Simulation summary

Mg<sub>2</sub>RhIrO<sub>6</sub> in No. 146 (absolute temperature 600 K) was studied in r2SCAN, where its size of cubic forces relative to harmonic forces in per cent for classical thermal motion equals 20, its percent 4-phonon contribution to τ⁻¹ of heat-carrying phonons equals 10 and its percentage of κ<sub>lat</sub> carried by phonon coherences equals 8. KEuPdO<sub>3</sub> in No. 12 (absolute temperature 300 K) was studied in r2SCAN, where its size of cubic forces relative to harmonic forces in per cent for classical thermal motion equals 19, its percent 4-phonon contribution to τ⁻¹ of heat-carrying phonons equals 11 and its percentage of κ<sub>lat</sub> carried by phonon coherences equals 8. Within r2SCAN+rVV10, Sr<sub>3</sub>In<sub>2</sub>P<sub>4</sub> in No. 58 (absolute temperature 300 K) is found to have a size of cubic forces relative to harmonic forces in per cent for classical thermal motion of 19, a percent 4-phonon contribution to τ⁻¹ of heat-carrying phonons of 10 and a percentage of κ<sub>lat</sub> carried by phonon coherences of 4. Within r2SCAN, RbPbIO6 in P6322 (at 300 K) is found to have a size of cubic forces relative to harmonic forces in per cent for classical thermal motion of 14, a percent 4-phonon contribution to τ⁻¹ of heat-carrying phonons of 11 and a percentage of κ<sub>lat</sub> carried by phonon coherences of 4. Si<sub>2</sub>Se in No. 63 (absolute temperature 600 K) was studied in r2SCAN+rVV10, where its size of cubic forces relative to harmonic forces in per cent for classical thermal motion equals 22, its percent 4-phonon contribution to τ⁻¹ of heat-carrying phonons equals 21 and its percentage of κ<sub>lat</sub> carried by phonon coherences equals 1. Within r2SCAN+rVV10, Sr<sub>3</sub>B<sub>2</sub>Se<sub>6</sub> in No. 15 (absolute temperature 600 K) is found to have a size of cubic forces relative to harmonic forces in per cent for classical thermal motion of 26, a percent 4-phonon contribution to τ⁻¹ of heat-carrying phonons of 12 and a percentage of κ<sub>lat</sub> carried by phonon coherences of 31. Within r2SCAN+rVV10, NaTbSe<sub>2</sub> in No. 166 (absolute temperature 300 K) is found to have a size of cubic forces relative to harmonic forces in per cent for classical thermal motion of 21, a percent 4-phonon contribution to τ⁻¹ of heat-carrying phonons of 12 and a percentage of κ<sub>lat</sub> carried by phonon coherences of 3. Within r2SCAN, Mg<sub>2</sub>Al<sub>3</sub>CrS<sub>8</sub> in No. 166 (absolute temperature 600 K) is found to have a size of cubic forces relative to harmonic forces in per cent for classical thermal motion of 23, a percent 4-phonon contribution to τ⁻¹ of heat-carrying phonons of 8 and a percentage of κ<sub>lat</sub> carried by phonon coherences of 9. Sr<sub>4</sub>MgSi<sub>2</sub>N<sub>6</sub> in No. 70 (absolute temperature 300 K) was studied in r2SCAN, where its size of cubic forces relative to harmonic forces in per cent for classical thermal motion equals 14, its percent 4-phonon contribution to τ⁻¹ of heat-carrying phonons equals 11 and its percentage of κ<sub>lat</sub> carried by phonon coherences equals 9. Sr3Ga3NbSi2O14 in P321 (at 300 K) was studied in r2SCAN, where its size of cubic forces relative to harmonic forces in per cent for classical thermal motion equals 15, its percent 4-phonon contribution to τ⁻¹ of heat-carrying phonons equals 15 and its percentage of κ<sub>lat</sub> carried by phonon coherences equals 28. Within r2SCAN+U, Mg<sub>2</sub>CoF<sub>6</sub> in No. 146 (absolute temperature 600 K) is found to have a size of cubic forces relative to harmonic forces in per cent for classical thermal motion of 28, a percent 4-phonon contribution to τ⁻¹ of heat-carrying phonons of 10 and a percentage of κ<sub>lat</sub> carried by phonon coherences of 20. scheelite-type NaReO<sub>4</sub> (absolute temperature 300 K) was studied in r2SCAN, where its size of cubic forces relative to harmonic forces in per cent for classical thermal motion equals 14 and its percent 4-phonon contribution to τ⁻¹ of heat-carrying phonons equals 21. LaPtAlO<sub>6</sub> in No. 149 (absolute temperature 300 K) was studied in r2SCAN, where its size of cubic forces relative to harmonic forces in per cent for classical thermal motion equals 15, its percent 4-phonon contribution to τ⁻¹ of heat-carrying phonons equals 5 and its percentage of κ<sub>lat</sub> carried by phonon coherences equals 4. HgIn<sub>2</sub>S<sub>4</sub> thiospinel (absolute temperature 300 K) was studied in r2SCAN, where its size of cubic forces relative to harmonic forces in per cent for classical thermal motion equals 20, its percent 4-phonon contribution to τ⁻¹ of heat-carrying phonons equals 13 and its percentage of κ<sub>lat</sub> carried by phonon coherences equals 17. YPO<sub>4</sub> in No. 14 (absolute temperature 600 K) was studied in r2SCAN, where its size of cubic forces relative to harmonic forces in per cent for classical thermal motion equals 18, its percent 4-phonon contribution to τ⁻¹ of heat-carrying phonons equals 18 and its percentage of κ<sub>lat</sub> carried by phonon coherences equals 29. PrTbYb<sub>2</sub>S<sub>6</sub> in No. 11 (absolute temperature 600 K) was studied in r2SCAN+rVV10, where its size of cubic forces relative to harmonic forces in per cent for classical thermal motion equals 27, its percent 4-phonon contribution to τ⁻¹ of heat-carrying phonons equals 9 and its percentage of κ<sub>lat</sub> carried by phonon coherences equals 9.